According to DFT-HSE06, triclinic C₁₂H₈AgF₃N₂O₄S [P1̄] has a computed band gap of 3.25 eV.
According to DFT-HSE06, MgSnP2O8 [C2/m] has a computed band gap of 5.06 eV.
According to DFT (LDA), tetragonal CaZn₂Al₂ [I4/mmm] has a computed band gap of 0.00 eV.
According to DFT-HSE06, monoclinic Cu₃V(PO₄)₄ [Pm] has a computed band gap of 0.60 eV.
When LiF (Fm-3m) is measured, the band gap is 13.7 eV (rock salt, mostly low-temperature values). At the HSEsol level, cubic lithium fluoride (LiF) [Fm3̄m] shows a computed band gap of 11.71 eV.
At the DD-RSH-CAM+SOC level, trigonal ScAgS₂ [P3m1] shows a computed band gap of 3.01 eV.
At the DFT-HSE06 level, triclinic NaPuSn₂Cl₈ [P1̄] shows a computed band gap of 3.30 eV.
According to DFT-HSE06, tetragonal AgSe [I4/m] (-2.4% uniaxial deformation along [001]) has a computed band gap of 0.00 eV.
At the DFT-HSE06 level, orthorhombic La₃ScS₆ [Pnnm] shows a computed band gap of 1.29 eV.
At the DFT-HSE06 level, orthorhombic CdPdRh₂O₆ [Cmmm] shows a computed band gap of 0.00 eV.
At the DFT-HSE06 level, cubic Rb₃AgO [Pm3̄m] shows a computed band gap of 0.99 eV.
At the DD-PBE0+SOC level, monoclinic ZnTeO₄ [P2/c] (biaxially strained by +3.6% in the (010) plane, cell otherwise fixed) shows a computed band gap of 3.05 eV.
At the DFT-HSE06 level, Ruddlesden-Popper SrGd₂Al₂O₇ shows a computed band gap of 5.24 eV.
According to DFT-PBEsol, BaSrAgBi [F-43m] has a computed band gap of 0.00 eV.
According to DFT-HSE06, cubic Ra₂SmReO₆ [Fm3̄m] (remark: 4f levels left out) has a computed band gap of 0.88 eV.
At the rMGGAC level, KSr2O6I [R-3] shows a computed band gap of 4.00 eV.
At the DFT-r2SCAN level, Pt8Ga3Ge [Pm] shows a computed band gap of 0.00 eV.
According to DFT-HSE06, trigonal GaAl₂P₂As [P3m1] has a computed band gap of 2.11 eV.
At the HSE06+D3(BJ) level, trigonal TaSn₂SSe₅ [P3m1] shows a computed band gap of 0.00 eV.
According to DFT-HSE06, monoclinic Li₂CeSc₂Se₆ [C2/m] has a computed band gap of 1.85 eV.
According to DFT-HSE06, the tetragonal TaAu₂Cu(110) surface [P4mm] (4.1 Å thin film) has a computed band gap of 0.00 eV.
According to GW (G0W0@r2SCAN), hexagonal trithallium phosphate (Tl₃PO₄) [P6₃] has a computed band gap of 4.34 eV.
According to r2SCAN+rVV10, Rb3Pr2HoTe6 [C2/m] (remark: 4f levels left out) has a computed band gap of 1.55 eV.
At the DFT-HSE06 level, monoclinic Cs₂Sc₂TiSe₆ [C2/m] shows a computed band gap of 1.43 eV.